Calculated properties

## Li2PuCl6 (P42/mnm)
r²SCAN+U results
volume: 24 Å³ per atom